Simulation summary

We ran r2SCAN+rVV10 on CsIn2PuBr6 (P1) and found that its energy above hull is 64 meV/atom, its cohesive energy is 3.31 eV/atom, its density is 4.88 g/cm³ and its formation energy with spin-orbit coupling is -1.425 eV/atom.
When Cs<sub>2</sub>NaBP<sub>2</sub> (No. 12) is calculated with r2SCAN+rVV10, the energy above hull is 0.0 meV/atom, the cohesive energy is 3.24 eV/atom and the density is 3.21 g/cm³.
When Cd<sub>2</sub>ScSbO<sub>6</sub> (No. 146) is calculated with DFT-r2SCAN, the energy above hull is 0.0 meV/atom, the cohesive energy is 4.65 eV/atom, the density is 6.64 g/cm³ and the formation energy with spin-orbit coupling is -2.072 eV/atom.
When La3NiSi2 (Pnma) is calculated with DFT-r2SCAN, the energy above hull is 0.0 meV/atom, the cohesive energy is 5.00 eV/atom and the density is 5.73 g/cm³.
We ran r2SCAN+U on Ba<sub>2</sub>Ta<sub>3</sub>WO<sub>12</sub> (barium tantalum tungsten oxide) (No. 166) and found that its energy above hull is 107 meV/atom and its density is 7.05 g/cm³.
When La<sub>3</sub>Ta<sub>2</sub>N<sub>5</sub>Se<sub>2</sub> (No. 139) is calculated with DFT-r2SCAN, the energy above hull is 0.0 meV/atom, the cohesive energy is 6.54 eV/atom, the density is 8.22 g/cm³ and the formation energy with spin-orbit coupling is -1.813 eV/atom.
We ran r2SCAN+rVV10 on PbIn2ThBr8 (P2/m, monoclinic) and found that its energy above hull is 83 meV/atom, its cohesive energy is 3.47 eV/atom, its density is 4.75 g/cm³ and its formation energy with spin-orbit coupling is -1.228 eV/atom.
We ran DFT-r2SCAN on Li<sub>2</sub>P<sub>2</sub>Se<sub>6</sub> (No. 12) and found that its energy above hull is 31 meV/atom, its cohesive energy is 3.02 eV/atom and its density is 3.77 g/cm³.
We ran r2SCAN+rVV10 on SO<sub>3</sub> (No. 14) and found that its energy above hull is 0.0 meV/atom, its cohesive energy is 4.07 eV/atom and its density is 2.62 g/cm³. In the lab, SO3 (P21/c) shows a density of 2.42 g/cm³ (asbestos-like form). In the lab, SO3 (phase not stated) shows a cohesive energy of 1480.8 kJ/mol (298 K).
When Hf2Se3S3 (Pm) is calculated with r2SCAN+rVV10, the energy above hull is 63 meV/atom, the cohesive energy is 5.09 eV/atom, the density is 6.39 g/cm³ and the formation energy with spin-orbit coupling is -1.245 eV/atom.
When Bi<sub>14</sub>MoO<sub>24</sub> (bismuth molybdenum oxide) (No. 1) is calculated with DFT-r2SCAN, the energy above hull is 0.0 meV/atom, the cohesive energy is 4.11 eV/atom, the density is 8.50 g/cm³ and the formation energy with spin-orbit coupling is -1.234 eV/atom.
We ran r2SCAN+U on ZnFe2F6 (P21/c) and found that its energy above hull is 48 meV/atom and its density is 4.23 g/cm³.
We ran r2SCAN+U on NaMnF<sub>3</sub> (sodium manganese fluoride) (No. 161) and found that its energy above hull is 0.0 meV/atom and its density is 3.44 g/cm³. Experiment gives NaMnF3 (Pnma) a density of 3.508 g/cm³ (X-ray density).
When Pa<sub>2</sub>PuO<sub>7</sub> (protactinium plutonium oxide) (No. 166) is calculated with DFT-r2SCAN, the energy above hull is 3 meV/atom, the cohesive energy is 7.35 eV/atom and the density is 10.09 g/cm³.
When Ra<sub>2</sub>CrPuO<sub>6</sub> (radium chromium plutonium oxide) (No. 225) is calculated with r2SCAN+U, the energy above hull is 3 meV/atom, the density is 9.51 g/cm³ and the formation energy with spin-orbit coupling is -3.013 eV/atom.
We ran r2SCAN+U on CsYPuBr6 (P-31c) and found that its energy above hull is 6 meV/atom and its density is 3.96 g/cm³.
When Mn<sub>2</sub>FeWO<sub>6</sub> (manganese iron tungsten oxide) (No. 1) is calculated with r2SCAN+U, the energy above hull is 33 meV/atom and the density is 6.53 g/cm³.
We ran r2SCAN+rVV10 on K<sub>2</sub>HoBiS<sub>4</sub> (potassium holmium bismuth sulfide) (No. 10) (remark: 4f levels left out) and found that its energy above hull is 0.0 meV/atom, its density is 4.64 g/cm³ and its formation energy with spin-orbit coupling is -1.541 eV/atom.